{"compound": "GaAlSb2", "space_group": "R-3m", "method": "PET-OMAD-S (machine-learned potential)", "ΔH_f [eV atom⁻¹]": 0.0}
{"compound": "thiogallate-type CdAl2S4", "method": "PET-OMAD-S (machine-learned potential)", "ΔH_f [eV atom⁻¹]": -1.0}
{"compound": "Dy3Tl2", "space_group": "P4/mbm", "method": "DFT (PBE)", "ΔH_f [eV atom⁻¹]": -0.3}
{"compound": "ScTe4", "space_group": "P4/mcc", "method": "r²SCAN+rVV10", "ΔH_f [eV atom⁻¹]": -0.7}